r2SCAN+rVV10 run on monoclinic Sn3SeS3 (P21/m) finished: C46 = 4.1 GPa